Crystal, Symmetry, Case, Functional, Remark, Result
Al6As7Ga, I-4m2, -, PET-OMat-S (machine-learned potential), -, Voigt–Reuss–Hill shear modulus 39.92 GPa; aggregate Young's modulus Y (VRH) 99.61 GPa; elastic constant C11 126.4 GPa; elastic constant C12 23.79 GPa; elastic constant C13 47.31 GPa; elastic constant C33 102.3 GPa
Ba2CaS3, P-3m1, -, DFT-PBEsol, -, Voigt–Reuss–Hill shear modulus 28.59 GPa; aggregate Young's modulus Y (VRH) 72.11 GPa; elastic constant C11 83.05 GPa; elastic constant C12 29.13 GPa; elastic constant C13 36.61 GPa
CdFe2O4, Imma, on the lattice of MgFe2O4, DFT-r2SCAN, -, Voigt–Reuss–Hill shear modulus 54.28 GPa; aggregate Young's modulus Y (VRH) 152.6 GPa; highest spin moment of any atom 3.832 μ_B; VRH Poisson's ratio 0.405; longitudinal acoustic velocity (polycrystalline average) 7.199 km s⁻¹
Ba2BiMg2P2SbSr2, Cm, -, PET-MAD-S 1.6 (machine-learned potential), -, "Voigt–Reuss–Hill shear modulus 21.94 GPa; aggregate Young's modulus Y (VRH) 54.69 GPa; VRH Poisson's ratio 0.246; longitudinal acoustic velocity (polycrystalline average) 3.808 km s⁻¹; speed of sound (shear waves, polycrystal) 2.209 km s⁻¹; Debye characteristic temperature from elastic data 227.8 K"
C8H6Se2, P2_1/c, -, rVV10, -, Voigt–Reuss–Hill shear modulus 4.15 GPa; aggregate Young's modulus Y (VRH) 11.28 GPa; VRH Poisson's ratio 0.358
GaIn2N6Sc3, P3m1, -, PET-OMat-S (machine-learned potential), -, Voigt–Reuss–Hill shear modulus 51.00 GPa; aggregate Young's modulus Y (VRH) 135.5 GPa; elastic constant C11 214.7 GPa; elastic constant C12 102.5 GPa; elastic constant C13 98.46 GPa; elastic constant C33 166.4 GPa
Co2Fe5NiPt2, P4mm, -, SevenNet-l3i5 (machine-learned potential), -, Voigt–Reuss–Hill shear modulus 47.97 GPa; aggregate Young's modulus Y (VRH) 121.7 GPa; elastic constant C11 123.1 GPa; elastic constant C12 39.37 GPa; elastic constant C13 91.60 GPa; elastic constant C33 170.8 GPa
Li4MnPd5, P4/mmm, -, SevenNet-l3i5 (machine-learned potential), not the ground state, Voigt–Reuss–Hill shear modulus 30.23 GPa; aggregate Young's modulus Y (VRH) 81.15 GPa; elastic constant C11 104.0 GPa; elastic constant C12 78.81 GPa; elastic constant C13 78.09 GPa; elastic constant C33 95.13 GPa
SbScSe, I4/mmm, -, DFT-HSE06, -, Voigt–Reuss–Hill shear modulus 34.98 GPa; aggregate Young's modulus Y (VRH) 91.21 GPa; elastic constant C11 136.5 GPa; elastic constant C12 83.99 GPa; elastic constant C13 24.82 GPa; elastic constant C33 160.2 GPa
Br5Rb4Tl, I4, -, DFT-HSE06, -, Voigt–Reuss–Hill shear modulus 6.63 GPa; aggregate Young's modulus Y (VRH) 17.05 GPa; elastic constant C11 27.28 GPa; elastic constant C12 7.92 GPa; elastic constant C13 4.75 GPa; elastic constant C33 29.87 GPa
BiGaTe2, R-3m, -, PET-OMat-S (machine-learned potential), -, Voigt–Reuss–Hill shear modulus 19.47 GPa; aggregate Young's modulus Y (VRH) 47.20 GPa; elastic constant C11 56.90 GPa; elastic constant C12 13.06 GPa; elastic constant C13 18.60 GPa; elastic constant C33 35.39 GPa
Ag7Au3, C2/m, -, MACE-MPA-0 (machine-learned potential), -, "Voigt–Reuss–Hill shear modulus 27.07 GPa; aggregate Young's modulus Y (VRH) 74.09 GPa; VRH Poisson's ratio 0.368; longitudinal acoustic velocity (polycrystalline average) 3.230 km s⁻¹; speed of sound (shear waves, polycrystal) 1.475 km s⁻¹; Debye characteristic temperature from elastic data 189.0 K"